Simulation summary

| formula | symmetry | method | remark | result |
|---|---|---|---|---|
| LuScIn4O4 | R-3m | r2SCAN meta-GGA | - | density ρ 6.81 g cm⁻³; energy relative to competing phases 84 meV per atom; cohesive energy 5.09 eV/atom; electronic density of states at the Fermi level N(EF) 0.15 per eV per atom |
| Ti4HfN4 | I4/m | r2SCAN meta-GGA | - | density ρ 7.18 g cm⁻³; energy relative to competing phases 47 meV per atom; cohesive energy 6.68 eV/atom; electronic density of states at the Fermi level N(EF) 0.48 per eV per atom |
| FeCuRb2Cl6 | Fm-3m | r2SCAN+U | - | density ρ 3.48 g cm⁻³ |
| Au9Pd3La | C2/m | r2SCAN meta-GGA | - | density ρ 15.30 g cm⁻³; energy relative to competing phases 19 meV per atom; cohesive energy 3.95 eV/atom; electronic density of states at the Fermi level N(EF) 0.30 per eV per atom |
| non-crystalline Si-Sc-O-N (cation ratio Si:Sc = 94:6, N/(N+O) = 0.27) | - | a learned potential | - | density ρ 2.563 g cm⁻³; number density of atoms 75.489 atoms/nm³; mean cation coordination number 4.065 |
| Zr2AuIn | P4/mmm | r2SCAN meta-GGA | elastically unstable | density ρ 10 g cm⁻³ |
| CuHf15O32 | P1 | PBE0 | - | density ρ 10.11 g cm⁻³; energy relative to competing phases 84 meV per atom |
| WAlSi2ON4F | R3m | r2SCAN meta-GGA | - | density ρ 5.58 g cm⁻³; energy relative to competing phases 70 meV per atom; cohesive energy 6.15 eV/atom |
| C12H11ClN4O | P-1 | r2SCAN+rVV10 | - | density ρ 1.55 g cm⁻³ |
| Y4Pd3Al16 | P4/mmm | DFT (PBEsol) | - | density ρ 4.41 g cm⁻³; energy relative to competing phases 24 meV per atom; electronic density of states at the Fermi level N(EF) 0.21 per eV per atom |
| Sn2MnF6 | C2/c | r2SCAN+U+rVV10 | - | density ρ 4.28 g cm⁻³ |
| Cu3Au-type Rh3Hf | - | r2SCAN meta-GGA | - | density ρ 13.47 g cm⁻³; energy relative to competing phases -94 meV per atom; cohesive energy 6.45 eV/atom; electronic density of states at the Fermi level N(EF) 0.80 per eV per atom |
| Po2As2Se | R-3m | r2SCAN+D3(BJ) | - | density ρ 7.792 g cm⁻³; avg. NN distance rNN 2.854 Å; lattice parameter a 4.035 Å; lattice parameter c 29.33 Å; avg. NN distance at the Po site (3 neighbors) 2.875 Å |
| cubic perovskite UKO3 | - | r2SCAN meta-GGA | - | density ρ 6.77 g cm⁻³; energy relative to competing phases -68 meV per atom; cohesive energy 6.17 eV/atom |
| HfIn6YO12 | R-3 | r2SCAN meta-GGA | - | density ρ 7.00 g cm⁻³; energy relative to competing phases 129 meV per atom; cohesive energy 5.19 eV/atom; electronic density of states at the Fermi level N(EF) 0.07 per eV per atom |
| non-crystalline Ag–Sb–Se–S (20 at.% Ag, 23 at.% Sb, 7 at.% Se and 50 at.% S) | - | r2SCAN+rVV10 | a learned potential made the glass | density ρ 4.90 g cm⁻³ |